First-principles data

Compound  Space group  Functional  Result
C8H4MnO4  P2/c  HSE06  ε_∞ 3.06; refr. index 1.75; birefringence Δn 0.340; optical reflectivity at photon energies below E_g 0.074; electronic polarizability 16.8 Å³ per formula unit
SrAg2V4O12  P4/nbm  r²SCAN  O c-axis RMS displacement at 298 K 0.118 Å; root mean square atomic displacement (O, ⊥ c, 298 K) 0.118 Å